[r2SCAN] Cd3ZnSTe3 [R3m]: cell volume (hexagonal axes, 24 atoms) = 742.7 Å³
[HSE06] NbWTiC3 [Amm2]: cell volume (Z = 2) = 129.5 Å³
[r2SCAN] wurtzite magnesium selenide: volume of the conventional unit cell = 104.8 Å³, number of formula units Z = 2
[PET-OMat-S (machine-learned potential)] ThGeSe [I4/mmm]: volume of the unit cell = 292.5 Å³, number of formula units Z = 4
[r2SCAN] KO3Br [R3m]: unit-cell volume (hexagonal axes, Z = 3) = 251.8 Å³
[PBEsol] LaTh2 [P4/nmm]: volume of the conventional unit cell (6 atoms) = 188.2 Å³, volume per atom = 31.37 Å³
[mBEEF] Hf2Cu2GaSiAs2 [P-4m2]: cell volume V = 124.7 Å³, number of atoms in the cell = 8
[r2SCAN+U] Mn7F16 [R-3]: unit-cell volume (hexagonal axes) = 941.2 Å³, number of formula units Z = 3